DFT results

r2SCAN+rVV10 run on NaBaHgAs (F-43m, No. 216) finished: theoretical min. direct gap (incl. SOC) = 1.10 eV
r2SCAN+rVV10 run on RbSbH2Br8 (P-1) finished: theoretical min. direct gap (incl. SOC) = 1.43 eV
r2SCAN+rVV10 run on RbLiHg2Br6 (P1, No. 1) finished: theoretical min. direct gap (incl. SOC) = 2.03 eV
r2SCAN+rVV10 run on Tl2CaCeSe4 (P2/m, No. 10) finished: theoretical min. direct gap (incl. SOC) = 0.29 eV
r2SCAN run on BaAg2Ta2O7 (I4/mmm, No. 139) finished: theoretical min. direct gap (incl. SOC) = 1.70 eV
r2SCAN+rVV10 run on Pb2Se5 (P1, No. 1) finished: theoretical min. direct gap (incl. SOC) = 0.50 eV